DFT results

HSE06 hybrid DFT predicts that the H interstitial in a-Al–N (50 at.% Al and 50 at.% N) (mean across sites, Fermi energy at the valence band edge, with molecular H2 as the reference state) (remark: this method failed its lab check in oxides; a learned potential made the glass; the carrier often lies away from the defect) has a formation energy in charge state 0 of 0.39 eV.

HSE06 hybrid DFT predicts that an O monovacancy in a-La–Al–O (20 at.% La, 20 at.% Al and 60 at.% O) (mean across sites, Fermi energy at the valence band edge, with molecular O2 as the reference state) (remark: this method failed its lab check; a learned potential made the glass) has a formation energy in charge state +2 of -1.13 eV, a formation energy in charge state +1 of 2.51 eV, a formation energy in charge state 0 of 6.06 eV, a formation energy in charge state -1 of 10.84 eV and a formation energy in charge state -2 of 15.75 eV.

r2SCAN meta-GGA gives a Te-on-Ga substitution in a-Ga–O (40 at.% Ga and 60 at.% O) (mean over sites, Fermi level at the valence band's top, against trigonal Te and α-Ga) (remark: the same calculation in HSE06 failed its lab check; a learned potential made the glass) a formation energy in charge state +3 of 0.31 eV, a formation energy in charge state +2 of 1.48 eV, a formation energy in charge state +1 of 1.88 eV and a formation energy in charge state 0 of 5.07 eV.

r2SCAN meta-GGA gives a W-on-La substitution in a-La–O (40 at.% La and 60 at.% O) (site average, Fermi energy at the valence-band edge, relative to body-centred cubic tungsten and double-hcp lanthanum) (remark: the same calculation in HSE06 failed its lab check; a learned potential made the glass) a formation energy in charge state +3 of -2.54 eV, a formation energy in charge state +2 of -0.01 eV, a formation energy in charge state +1 of 2.58 eV, a formation energy in charge state 0 of 5.68 eV and a formation energy in charge state -1 of 9.03 eV.